First-principles data

crystal  space group  case  theory  result
Cu2GaBS4  I-4  -  r2SCAN  highest phonon frequency 629 cm-1; highest longitudinal phonon frequency at gamma 621 cm-1; mean phonon frequency 277 cm-1; Debye temperature of the mean phonon frequency 532 K; widest phonon gap 165 cm-1; zero point energy 51.6 meV/atom
magnesium oxide (MgO)  -  Li replacing Mg complexed with Na replacing Mg  HSE06  net spin moment (charge 0) 2 μB; net spin moment (charge -1) 1 μB; net spin moment (charge -2) 0 μB
Sc2Zn2Ga3  Cmcm  -  r2SCAN  reflectance (450 nm) 52 %; reflectance (550 nm) 56 %; reflectance (633 nm) 57 %; reflectance (650 nm) 57 %
Ag10InSn  C2/m  -  vdW-DF3-opt2  energy of formation -0.02 eV/atom
Ga4NP2As  Pmm2  with the lattice vectors of Al4NP2As  PBEsol  mean electron mass 0.07 m_e
Ag2HgSnSTe3  Cm  Pb replacing Sn, 1 in every 4 substituted  LDA  calculated gap between filled and empty levels 0.000 eV
MgV2O4  P1  -  r2SCAN+U  elastic constant (C24) -18.4 GPa; elastic constant (C25) 2.2 GPa; elastic constant (C26) 4.8 GPa; elastic constant (C34) 0.3 GPa; elastic constant (C35) -2.0 GPa; elastic constant (C36) -2.3 GPa
NiPt2Sn4  C2/m  -  r2SCAN  reflectance (450 nm) 58 %; reflectance (550 nm) 60 %; reflectance (633 nm) 63 %; reflectance (650 nm) 63 %